{"formula": "Hg2SnSe4", "sg": "I-4", "case": "at 300 K", "xc": "r2SCAN+rVV10", "50% thermal conductivity accumulation frequency at 100 nm grain size [cm-1]": 24, "90% thermal conductivity accumulation frequency at 100 nm grain size [cm-1]": 58}
{"formula": "BePb3S4", "sg": "C2/m, #12", "xc": "DD-r2SCANH", "computed direct band gap [eV]": 2.356}